DFT results

* monoclinic tin oxide (Sn2O3) (C2/m, No. 12), free carriers (electrons): r2SCAN + spin-orbit coupling S at carrier concentration 1e+18 cm⁻³ and T = 900 K -572 μV/K, S at carrier concentration 1e+19 cm⁻³ and T = 900 K -375 μV/K, S at carrier concentration 1e+20 cm⁻³ and T = 900 K -191 μV/K, S at carrier concentration 1e+21 cm⁻³ and T = 900 K -91 μV/K
* BaAl2(P2O7)2 (P-1), electrons: r2SCAN + spin-orbit coupling S at carrier concentration 1e+18 cm⁻³ and T = 900 K -583 μV/K, S at carrier concentration 1e+19 cm⁻³ and T = 900 K -385 μV/K, S at carrier concentration 1e+20 cm⁻³ and T = 900 K -196 μV/K, S at carrier concentration 1e+21 cm⁻³ and T = 900 K -48 μV/K
* hexagonal F6 K3 N1 O3 Si1 (P6_3/mmc, No. 194), free carriers (electrons): r2SCAN + spin-orbit coupling (remark: The electrons are so heavy that they may hop rather than move in bands, which the calculation assumes) S at carrier concentration 1e+18 cm⁻³ and T = 900 K -766 μV/K, S at carrier concentration 1e+19 cm⁻³ and T = 900 K -568 μV/K, S at carrier concentration 1e+20 cm⁻³ and T = 900 K -369 μV/K, S at carrier concentration 1e+21 cm⁻³ and T = 900 K -164 μV/K
* orthorhombic barium lanthanum silver selenide (BaLaAgSe3) (Cmcm, No. 63), free carriers (electrons): r2SCAN + spin-orbit coupling S at carrier concentration 1e+18 cm⁻³ and T = 900 K -615 μV/K, S at carrier concentration 1e+19 cm⁻³ and T = 900 K -417 μV/K, S at carrier concentration 1e+20 cm⁻³ and T = 900 K -226 μV/K, S at carrier concentration 1e+21 cm⁻³ and T = 900 K -72 μV/K
* CdO (P3m1), holes: r2SCAN + spin-orbit coupling (remark: The undoped crystal's own electrons and holes change the coefficient by 10 μV/K or more up to 10¹⁹ per cm³ at 300 K, up to 10²⁰ at 600 K and up to 10²⁰ at 900 K, and the second set's often at heavier doping and lower temperature too. Those values, of which some even have their sign reversed, hang on the gap, and on giving electrons and holes the same relaxation time. r2SCAN usually makes a gap too narrow) S at carrier concentration 1e+18 cm⁻³ and T = 900 K -98 μV/K, S at carrier concentration 1e+19 cm⁻³ and T = 900 K -87 μV/K, S at carrier concentration 1e+20 cm⁻³ and T = 900 K 131 μV/K, S at carrier concentration 1e+21 cm⁻³ and T = 900 K 207 μV/K
* monoclinic strontium gold scandium selenide (SrAuScSe3) (P2_1/m, No. 11), hole transport: HSE06 + spin-orbit coupling S at carrier concentration 1e+18 cm⁻³ and T = 900 K 16 μV/K, S at carrier concentration 1e+19 cm⁻³ and T = 900 K 301 μV/K, S at carrier concentration 1e+20 cm⁻³ and T = 900 K 202 μV/K, S at carrier concentration 1e+21 cm⁻³ and T = 900 K 38 μV/K
* w-AlN, free carriers (electrons): r2SCAN + spin-orbit coupling S at carrier concentration 1e+18 cm⁻³ and T = 900 K -488 μV/K, S at carrier concentration 1e+19 cm⁻³ and T = 900 K -292 μV/K, S at carrier concentration 1e+20 cm⁻³ and T = 900 K -122 μV/K
* orthorhombic Mg3 S2 Se1 (Immm, No. 71), hole transport: HSE06 + spin-orbit coupling S at carrier concentration 1e+18 cm⁻³ and T = 900 K 710 μV/K, S at carrier concentration 1e+19 cm⁻³ and T = 900 K 512 μV/K, S at carrier concentration 1e+20 cm⁻³ and T = 900 K 316 μV/K, S at carrier concentration 1e+21 cm⁻³ and T = 900 K 144 μV/K